* Ba3SnTeS4 (Cmcm), Sn vacancy: HSE (2−/4−) transition level above the valence band 1.76 eV, (2−/4−) transition level below the conduction band 1.00 eV
* alpha-PbO, carbon on the oxygen site (C_O): r2SCAN+rVV10 with HSE06 band edges (remark: further charges may be stable) (1−/2−) double acceptor level above the valence band 1.45 eV, (1−/2−) double acceptor level below the conduction band 0.44 eV
* ScAlO3 perovskite, interstitial hydrogen atom (H_i): HSE (1+/1−) transition level above the valence band 4.84 eV, (1+/1−) transition level below the conduction band 1.73 eV
* ordered inverse spinel Zn2TiO4, praseodymium on the zinc site (Pr_Zn), on the 4c site with fractional coordinates (0.25, 0.25, 0.62): r2SCAN with HSE06 band edges (remark: further charges may be stable; 4f levels left out) (1+/0) donor level above the valence band 3.67 eV, (1+/0) donor level below the conduction band 0.49 eV
* Pd(IO3)2 (Pbca), F on O's site, site 8c at 0.24 0.72 0.29: HSE (1+/0) donor level above the valence band 1.34 eV, (1+/0) donor level below the conduction band 1.51 eV, (0/1−) acceptor level above the valence band 1.56 eV, (0/1−) acceptor level below the conduction band 1.29 eV
* Ba2Sn (Pnma), nitrogen on the tin site (N_Sn): r2SCAN with HSE06 band edges (1+/0) donor level above the valence band 0.23 eV, (1+/0) donor level below the conduction band 0.14 eV
* orthorhombic CaZrO3 (Pnma), iron on the zirconium site (Fe_Zr): r2SCAN with HSE06 band edges (2+/1+) double donor level above the valence band 0.72 eV, (2+/1+) double donor level below the conduction band 4.92 eV, (1+/0) donor level above the valence band 1.93 eV, (1+/0) donor level below the conduction band 3.71 eV, (0/1−) acceptor level above the valence band 1.96 eV, (0/1−) acceptor level below the conduction band 3.68 eV
* BiScO4 (Cmmm), antisite scandium on the bismuth sublattice (Sc_Bi): r2SCAN with HSE06 band edges (1−/2−) double acceptor level above the valence band 1.12 eV, (1−/2−) double acceptor level below the conduction band 0.63 eV
* YCuSe2 (C2/m), vacancy on the selenium sublattice (V_Se), 4i site at (0.38, 0, 0.71): r2SCAN with HSE06 band edges (remark: further charges may be stable) (2+/0) transition level above the valence band 0.79 eV, (2+/0) transition level below the conduction band 1.18 eV
* α-quartz GeO2, vacancy–fluorine defect pair (V_O–F_O): HSE (1+/1−) transition level above the valence band 4.13 eV, (1+/1−) transition level below the conduction band 1.33 eV
* BaSb2O6 (P-31m), oxygen self-interstitial (O_i): r2SCAN with HSE06 band edges (1+/0) donor level above the valence band 1.69 eV, (1+/0) donor level below the conduction band 3.14 eV, (0/2−) transition level above the valence band 3.67 eV, (0/2−) transition level below the conduction band 1.16 eV
* Al7BN8 (Cm), lanthanum on the aluminum site (La_Al), Wyckoff site 4b, x = 0.34, y = 0.24, z = 0.17: r2SCAN with HSE06 band edges (remark: further charges may be stable) (1+/0) donor level above the valence band 1.27 eV, (1+/0) donor level below the conduction band 3.82 eV, (0/1−) acceptor level above the valence band 4.58 eV, (0/1−) acceptor level below the conduction band 0.51 eV, (1−/2−) double acceptor level above the valence band 5.00 eV, (1−/2−) double acceptor level below the conduction band 0.09 eV
* PdGeSeS2 (C2/m), interstitial H: r2SCAN+rVV10 with HSE06 band edges (remark: further charges may be stable) (1+/1−) transition level above the valence band 1.69 eV, (1+/1−) transition level below the conduction band 0.36 eV
* columbite-type MgV2O6 (Pbcn), antisite magnesium on the vanadium sublattice (Mg_V): r2SCAN with HSE06 band edges (2−/3−) triple acceptor level above the valence band 2.62 eV, (2−/3−) triple acceptor level below the conduction band 0.94 eV
* BaAl2O(BO3)2 (R32), vacancy on the oxygen sublattice (V_O), frac. coords [0.03, 0.57, 0.93], Wyckoff symbol 18f: r2SCAN with HSE06 band edges (2+/0) transition level above the valence band 2.61 eV, (2+/0) transition level below the conduction band 3.78 eV, (0/1−) acceptor level above the valence band 6.06 eV, (0/1−) acceptor level below the conduction band 0.33 eV
* ordered PbZr0.75Ti0.25O3 (Cm), vacancy on the oxygen sublattice (V_O), site at 0.2 0 0.1, multiplicity 2, Wyckoff letter a: DD-RSH-CAM (remark: further charges may be stable; The perfect crystal gains by a distortion that a defect or a carrier set off in another calculation, so it is probably unstable at 0 K, and these numbers are for the undistorted form) (2+/0) transition level above the valence band 3.23 eV, (2+/0) transition level below the conduction band 1.25 eV